Simulation summary

| Compound | Space group | Theory | Result |
|---|---|---|---|
| Sr3PtTe4 | P21/m | r²SCAN | volume of the conventional unit cell 2734 Å³; number of formula units Z 10 |
| WPb2 | P6422 | GGA-PBE | volume of the conventional unit cell 203.3 Å³; number of atoms in the cell 9 |